Calculated properties

Calculations on orthorhombic Hg(NH$_2$)Cl (mercury amide chloride) (Pmma) with r²SCAN+rVV10 yield a phonon contribution to the entropy (T = 50 K) of 23.5 J/(mol K), a phonon contribution to the entropy (T = 100 K) of 51.0 J/(mol K), a phonon contribution to the entropy (T = 200 K) of 89.0 J/(mol K), a phonon contribution to the entropy (T = 298 K) of 116.0 J/(mol K), a phonon contribution to the entropy (T = 600 K) of 174.0 J/(mol K) and a phonon contribution to the entropy (T = 1000 K) of 224.5 J/(mol K). Calculations on trigonal NiPt$_2$O$_6$ (P-31m) with r²SCAN+U yield a phonon contribution to the entropy (T = 50 K) of 9.0 J/(mol K), a phonon contribution to the entropy (T = 100 K) of 36.9 J/(mol K), a phonon contribution to the entropy (T = 200 K) of 99.9 J/(mol K), a phonon contribution to the entropy (T = 298 K) of 158.4 J/(mol K), a phonon contribution to the entropy (T = 600 K) of 289.8 J/(mol K) and a phonon contribution to the entropy (T = 1000 K) of 398.7 J/(mol K). Calculations on rhombohedral Y$_2$(SO$_4$)$_3$ (diyttrium trisulfate) (R-3c) with r2SCAN meta-GGA yield a phonon contribution to the entropy (T = 50 K) of 48 J/(mol K), a phonon contribution to the entropy (T = 100 K) of 124 J/(mol K), a phonon contribution to the entropy (T = 200 K) of 248 J/(mol K), a phonon contribution to the entropy (T = 298 K) of 347 J/(mol K), a phonon contribution to the entropy (T = 600 K) of 571 J/(mol K) and a phonon contribution to the entropy (T = 1000 K) of 765 J/(mol K). With r2SCAN meta-GGA, we obtain for monoclinic SrSc$_2$F$_8$ (C2/m) a phonon contribution to the entropy (T = 50 K) of 13 J/(mol K), a phonon contribution to the entropy (T = 100 K) of 56 J/(mol K), a phonon contribution to the entropy (T = 200 K) of 157 J/(mol K), a phonon contribution to the entropy (T = 298 K) of 242 J/(mol K), a phonon contribution to the entropy (T = 600 K) of 417 J/(mol K) and a phonon contribution to the entropy (T = 1000 K) of 553 J/(mol K). Calculations on orthorhombic Fe$_3$Al$_2$B$_2$ (Cmmm) with r2SCAN meta-GGA yield a phonon contribution to the entropy (T = 50 K) of 2.8 J/(mol K), a phonon contribution to the entropy (T = 100 K) of 21.0 J/(mol K), a phonon contribution to the entropy (T = 200 K) of 74.9 J/(mol K), a phonon contribution to the entropy (T = 298 K) of 123.2 J/(mol K), a phonon contribution to the entropy (T = 600 K) of 228.2 J/(mol K) and a phonon contribution to the entropy (T = 1000 K) of 312.9 J/(mol K). Measurements on MgV2O6 (C2/m) find a standard entropy of 160.7 J/(mol K) (298 K). With r2SCAN meta-GGA, we obtain for brannerite-type MgV2O6 (C2/m) a phonon contribution to the entropy (T = 50 K) of 7.2 J/(mol K), a phonon contribution to the entropy (T = 100 K) of 33.3 J/(mol K), a phonon contribution to the entropy (T = 200 K) of 98.1 J/(mol K), a phonon contribution to the entropy (T = 298 K) of 154.8 J/(mol K), a phonon contribution to the entropy (T = 600 K) of 283.5 J/(mol K) and a phonon contribution to the entropy (T = 1000 K) of 390.6 J/(mol K). Calculations on orthorhombic SrCaCrF$_7$ (Pnma) with r²SCAN+U yield a phonon contribution to the entropy (T = 50 K) of 20 J/(mol K), a phonon contribution to the entropy (T = 100 K) of 69 J/(mol K), a phonon contribution to the entropy (T = 200 K) of 169 J/(mol K), a phonon contribution to the entropy (T = 298 K) of 247 J/(mol K), a phonon contribution to the entropy (T = 600 K) of 406 J/(mol K) and a phonon contribution to the entropy (T = 1000 K) of 530 J/(mol K). Experiment gives RbF (Fm-3m) a standard entropy of 75.3 J/(mol K) (rock-salt, 298 K). With r2SCAN meta-GGA, we obtain for rock-salt RbF (Fm-3m) a phonon contribution to the entropy (T = 50 K) of 11.8 J/(mol K), a phonon contribution to the entropy (T = 100 K) of 32.0 J/(mol K), a phonon contribution to the entropy (T = 200 K) of 61.2 J/(mol K), a phonon contribution to the entropy (T = 298 K) of 79.8 J/(mol K), a phonon contribution to the entropy (T = 600 K) of 114.0 J/(mol K) and a phonon contribution to the entropy (T = 1000 K) of 139.4 J/(mol K). With r2SCAN meta-GGA, we obtain for monoclinic Ba$_2$B$_2$O$_5$ (barium pyroborate) (P2$_1$/c) a phonon contribution to the entropy (T = 50 K) of 23.4 J/(mol K), a phonon contribution to the entropy (T = 100 K) of 67.5 J/(mol K), a phonon contribution to the entropy (T = 200 K) of 142.2 J/(mol K), a phonon contribution to the entropy (T = 298 K) of 198.0 J/(mol K), a phonon contribution to the entropy (T = 600 K) of 318.6 J/(mol K) and a phonon contribution to the entropy (T = 1000 K) of 423.0 J/(mol K). With r2SCAN meta-GGA, we obtain for orthorhombic CuAlTeS (I2$_1$2$_1$2$_1$) a phonon contribution to the entropy (T = 50 K) of 17.2 J/(mol K), a phonon contribution to the entropy (T = 100 K) of 47.2 J/(mol K), a phonon contribution to the entropy (T = 200 K) of 96.0 J/(mol K), a phonon contribution to the entropy (T = 298 K) of 130.8 J/(mol K), a phonon contribution to the entropy (T = 600 K) of 196.8 J/(mol K) and a phonon contribution to the entropy (T = 1000 K) of 247.2 J/(mol K). With r2SCAN meta-GGA, we obtain for rhombohedral Pd$_3$Tl$_2$S$_2$ (R-3m) a phonon contribution to the entropy (T = 50 K) of 58.1 J/(mol K), a phonon contribution to the entropy (T = 100 K) of 129.5 J/(mol K), a phonon contribution to the entropy (T = 200 K) of 227.5 J/(mol K), a phonon contribution to the entropy (T = 298 K) of 291.2 J/(mol K), a phonon contribution to the entropy (T = 600 K) of 410.2 J/(mol K) and a phonon contribution to the entropy (T = 1000 K) of 498.4 J/(mol K). With r2SCAN meta-GGA, we obtain for L12 VRh$_3$ a phonon contribution to the entropy (T = 50 K) of 6.8 J/(mol K), a phonon contribution to the entropy (T = 100 K) of 34.0 J/(mol K), a phonon contribution to the entropy (T = 200 K) of 86.0 J/(mol K), a phonon contribution to the entropy (T = 298 K) of 122.0 J/(mol K), a phonon contribution to the entropy (T = 600 K) of 189.6 J/(mol K) and a phonon contribution to the entropy (T = 1000 K) of 240.0 J/(mol K). With r²SCAN+U, we obtain for orthorhombic MnVF$_4$ (Cmmm) a phonon contribution to the entropy (T = 50 K) of 9.6 J/(mol K), a phonon contribution to the entropy (T = 100 K) of 37.8 J/(mol K), a phonon contribution to the entropy (T = 200 K) of 97.2 J/(mol K), a phonon contribution to the entropy (T = 298 K) of 145.2 J/(mol K), a phonon contribution to the entropy (T = 600 K) of 241.2 J/(mol K) and a phonon contribution to the entropy (T = 1000 K) of 315.6 J/(mol K). Calculations on triclinic Sc$_4$Ti$_3$O$_{12}$ (P1) with r2SCAN meta-GGA yield a phonon contribution to the entropy (T = 50 K) of 11 J/(mol K), a phonon contribution to the entropy (T = 100 K) of 57 J/(mol K), a phonon contribution to the entropy (T = 200 K) of 186 J/(mol K), a phonon contribution to the entropy (T = 298 K) of 312 J/(mol K), a phonon contribution to the entropy (T = 600 K) of 591 J/(mol K) and a phonon contribution to the entropy (T = 1000 K) of 821 J/(mol K). With r2SCAN meta-GGA, we obtain for monoclinic Ti(TeO$_3$)$_2$ (P2$_1$/c) a phonon contribution to the entropy (T = 50 K) of 25.2 J/(mol K), a phonon contribution to the entropy (T = 100 K) of 65.7 J/(mol K), a phonon contribution to the entropy (T = 200 K) of 142.2 J/(mol K), a phonon contribution to the entropy (T = 298 K) of 204.3 J/(mol K), a phonon contribution to the entropy (T = 600 K) of 338.4 J/(mol K) and a phonon contribution to the entropy (T = 1000 K) of 447.3 J/(mol K). With r²SCAN+rVV10, we obtain for orthorhombic K$_3$NbS$_4$ (Pnma) a phonon contribution to the entropy (T = 50 K) of 44.0 J/(mol K), a phonon contribution to the entropy (T = 100 K) of 116.8 J/(mol K), a phonon contribution to the entropy (T = 200 K) of 222.4 J/(mol K), a phonon contribution to the entropy (T = 298 K) of 293.6 J/(mol K), a phonon contribution to the entropy (T = 600 K) of 427.2 J/(mol K) and a phonon contribution to the entropy (T = 1000 K) of 528.0 J/(mol K). With r²SCAN+rVV10, we obtain for rhombohedral RbSmTe$_2$ (R-3m) a phonon contribution to the entropy (T = 50 K) of 37.2 J/(mol K), a phonon contribution to the entropy (T = 100 K) of 88.8 J/(mol K), a phonon contribution to the entropy (T = 200 K) of 152.4 J/(mol K), a phonon contribution to the entropy (T = 298 K) of 191.2 J/(mol K), a phonon contribution to the entropy (T = 600 K) of 260.4 J/(mol K) and a phonon contribution to the entropy (T = 1000 K) of 311.2 J/(mol K). Calculations on YbCoGe2 (Cmcm) with r2SCAN meta-GGA yield a phonon contribution to the entropy (T = 50 K) of 20.0 J/(mol K), a phonon contribution to the entropy (T = 100 K) of 56.4 J/(mol K), a phonon contribution to the entropy (T = 200 K) of 111.6 J/(mol K), a phonon contribution to the entropy (T = 298 K) of 148.0 J/(mol K), a phonon contribution to the entropy (T = 600 K) of 215.6 J/(mol K) and a phonon contribution to the entropy (T = 1000 K) of 266.4 J/(mol K). Calculations on YSc3O6 (Ia-3) with r2SCAN meta-GGA yield a phonon contribution to the entropy (T = 50 K) of 5 J/(mol K), a phonon contribution to the entropy (T = 100 K) of 30 J/(mol K), a phonon contribution to the entropy (T = 200 K) of 102 J/(mol K), a phonon contribution to the entropy (T = 298 K) of 171 J/(mol K), a phonon contribution to the entropy (T = 600 K) of 322 J/(mol K) and a phonon contribution to the entropy (T = 1000 K) of 444 J/(mol K). Calculations on Ca2GaRhO5 (Cmc21) with r2SCAN meta-GGA yield a phonon contribution to the entropy (T = 50 K) of 7.2 J/(mol K), a phonon contribution to the entropy (T = 100 K) of 35.1 J/(mol K), a phonon contribution to the entropy (T = 200 K) of 105.3 J/(mol K), a phonon contribution to the entropy (T = 298 K) of 168.3 J/(mol K), a phonon contribution to the entropy (T = 600 K) of 304.2 J/(mol K) and a phonon contribution to the entropy (T = 1000 K) of 414.0 J/(mol K). Calculations on triclinic Sr$_4$ZrN$_4$ (P-1) with r2SCAN meta-GGA yield a phonon contribution to the entropy (T = 50 K) of 23.4 J/(mol K), a phonon contribution to the entropy (T = 100 K) of 76.5 J/(mol K), a phonon contribution to the entropy (T = 200 K) of 173.7 J/(mol K), a phonon contribution to the entropy (T = 298 K) of 246.6 J/(mol K), a phonon contribution to the entropy (T = 600 K) of 390.6 J/(mol K) and a phonon contribution to the entropy (T = 1000 K) of 503.1 J/(mol K). With r²SCAN+U, we obtain for AlO3Ti (P1) a phonon contribution to the entropy (T = 50 K) of 1.0 J/(mol K), a phonon contribution to the entropy (T = 100 K) of 8.5 J/(mol K), a phonon contribution to the entropy (T = 200 K) of 36.0 J/(mol K), a phonon contribution to the entropy (T = 298 K) of 66.0 J/(mol K), a phonon contribution to the entropy (T = 600 K) of 137.5 J/(mol K) and a phonon contribution to the entropy (T = 1000 K) of 197.5 J/(mol K). With r2SCAN meta-GGA, we obtain for rhombohedral Tl$_2$Ti(IO$_3$)$_6$ (R-3) a phonon contribution to the entropy (T = 50 K) of 111 J/(mol K), a phonon contribution to the entropy (T = 100 K) of 267 J/(mol K), a phonon contribution to the entropy (T = 200 K) of 524 J/(mol K), a phonon contribution to the entropy (T = 298 K) of 718 J/(mol K), a phonon contribution to the entropy (T = 600 K) of 1129 J/(mol K) and a phonon contribution to the entropy (T = 1000 K) of 1455 J/(mol K). When MgB4 (Pnma) is measured, the standard entropy is 51.87 J/(mol K) (298 K). With r2SCAN meta-GGA, we obtain for orthorhombic MgB$_4$ (magnesium tetraboride) (Pnma) a phonon contribution to the entropy (T = 50 K) of 1.0 J/(mol K), a phonon contribution to the entropy (T = 100 K) of 7.5 J/(mol K), a phonon contribution to the entropy (T = 200 K) of 27.0 J/(mol K), a phonon contribution to the entropy (T = 298 K) of 49.5 J/(mol K), a phonon contribution to the entropy (T = 600 K) of 110.5 J/(mol K) and a phonon contribution to the entropy (T = 1000 K) of 167.0 J/(mol K). Calculations on cubic LiEu$_2$(CN$_2$)Br$_3$ (Fd-3m) with r2SCAN meta-GGA yield a phonon contribution to the entropy (T = 50 K) of 54.9 J/(mol K), a phonon contribution to the entropy (T = 100 K) of 132.3 J/(mol K), a phonon contribution to the entropy (T = 200 K) of 241.2 J/(mol K), a phonon contribution to the entropy (T = 298 K) of 315.0 J/(mol K), a phonon contribution to the entropy (T = 600 K) of 454.5 J/(mol K) and a phonon contribution to the entropy (T = 1000 K) of 562.5 J/(mol K). With r²SCAN+U, we obtain for orthorhombic YCoO$_3$ (yttrium orthocobaltite) (Pnma) a phonon contribution to the entropy (T = 50 K) of 3.0 J/(mol K), a phonon contribution to the entropy (T = 100 K) of 15.0 J/(mol K), a phonon contribution to the entropy (T = 200 K) of 49.0 J/(mol K), a phonon contribution to the entropy (T = 298 K) of 82.0 J/(mol K), a phonon contribution to the entropy (T = 600 K) of 155.5 J/(mol K) and a phonon contribution to the entropy (T = 1000 K) of 216.0 J/(mol K). Calculations on double perovskite NiMnSc$_2$O$_6$ with r²SCAN+U yield a phonon contribution to the entropy (T = 50 K) of 5 J/(mol K), a phonon contribution to the entropy (T = 100 K) of 29 J/(mol K), a phonon contribution to the entropy (T = 200 K) of 98 J/(mol K), a phonon contribution to the entropy (T = 298 K) of 163 J/(mol K), a phonon contribution to the entropy (T = 600 K) of 311 J/(mol K) and a phonon contribution to the entropy (T = 1000 K) of 432 J/(mol K). With r²SCAN+rVV10, we obtain for orthorhombic KHg(CN)$_2$Cl·H$_2$O (Pnma) a phonon contribution to the entropy (T = 50 K) of 48 J/(mol K), a phonon contribution to the entropy (T = 100 K) of 111 J/(mol K), a phonon contribution to the entropy (T = 200 K) of 209 J/(mol K), a phonon contribution to the entropy (T = 298 K) of 279 J/(mol K), a phonon contribution to the entropy (T = 600 K) of 417 J/(mol K) and a phonon contribution to the entropy (T = 1000 K) of 526 J/(mol K). With r2SCAN meta-GGA, we obtain for rhombohedral CsAsF$_6$ (caesium hexafluoroarsenate) (R-3) a phonon contribution to the entropy (T = 50 K) of 48.8 J/(mol K), a phonon contribution to the entropy (T = 100 K) of 100.0 J/(mol K), a phonon contribution to the entropy (T = 200 K) of 175.2 J/(mol K), a phonon contribution to the entropy (T = 298 K) of 233.6 J/(mol K), a phonon contribution to the entropy (T = 600 K) of 356.0 J/(mol K) and a phonon contribution to the entropy (T = 1000 K) of 453.6 J/(mol K). Calculations on Sr2Zn2O2TeSe (P3m1) with r2SCAN meta-GGA yield a phonon contribution to the entropy (T = 50 K) of 33.6 J/(mol K), a phonon contribution to the entropy (T = 100 K) of 97.6 J/(mol K), a phonon contribution to the entropy (T = 200 K) of 197.6 J/(mol K), a phonon contribution to the entropy (T = 298 K) of 267.2 J/(mol K), a phonon contribution to the entropy (T = 600 K) of 400.0 J/(mol K) and a phonon contribution to the entropy (T = 1000 K) of 500.0 J/(mol K). Measurements on SnS (Pnma) find a standard entropy of 77 J/(mol K) (298 K, marked uncertain). With r²SCAN+rVV10, we obtain for triclinic SnS (stannous sulfide) (P-1) a phonon contribution to the entropy (T = 50 K) of 13.6 J/(mol K), a phonon contribution to the entropy (T = 100 K) of 32.6 J/(mol K), a phonon contribution to the entropy (T = 200 K) of 60.4 J/(mol K), a phonon contribution to the entropy (T = 298 K) of 79.0 J/(mol K), a phonon contribution to the entropy (T = 600 K) of 112.8 J/(mol K) and a phonon contribution to the entropy (T = 1000 K) of 138.2 J/(mol K). With r2SCAN meta-GGA, we obtain for rhombohedral CsTe$_2$O$_6$ (R-3m) a phonon contribution to the entropy (T = 50 K) of 26.1 J/(mol K), a phonon contribution to the entropy (T = 100 K) of 68.4 J/(mol K), a phonon contribution to the entropy (T = 200 K) of 147.6 J/(mol K), a phonon contribution to the entropy (T = 298 K) of 212.4 J/(mol K), a phonon contribution to the entropy (T = 600 K) of 349.2 J/(mol K) and a phonon contribution to the entropy (T = 1000 K) of 459.9 J/(mol K).